Computed values

compound	space group	functional	result
HfTiSi2	C2	SevenNet-0 (machine-learned potential)	volume of the unit cell 129.0 Å³; number of formula units Z 2
chalcopyrite ZnGeAs2	I-42d	r²SCAN+rVV10	volume of the unit cell 356.2 Å³; number of atoms in the cell 16
orthorhombic Ag5PS4I2	Amm2	PET-MAD-S 1.6 (machine-learned potential)	volume of the unit cell (Z = 2) 579.2 Å³
hexagonal Zr3InN2	P6_3/mmc	DFT (r2SCAN)	volume of the unit cell (12 atoms) 187.3 Å³
rhombohedral Cr2PbTl2O8	R-3m	r²SCAN+rVV10	volume of the unit cell (hexagonal axes, Z = 3) 603.7 Å³
TaOsSi	Pnma	DFT-PBE	volume of the unit cell 180.2 Å³; number of formula units Z 4
tetragonal Au2YGe2	I4/mmm	optB88-vdW	volume of the unit cell (10 atoms) 205.9 Å³
tetragonal AgPt2	I4_1/amd	EAM (force field)	volume of the unit cell (12 atoms) 191.3 Å³
CaPbNb2O6	P4/mmm	DFT-PBEsol	volume of the unit cell 128.8 Å³; number of formula units Z 1
cubic CoRhMnTi	F-43m	DFT-PBEsol	volume of the unit cell (Z = 4) 209.2 Å³
Sc2Te3	P21/m	SevenNet-0 (machine-learned potential)	volume of the unit cell 306.9 Å³; number of formula units Z 2
tetragonal YNbO4	I41/a	TM	volume of the unit cell (Z = 4) 295.7 Å³; volume per atom 12.32 Å³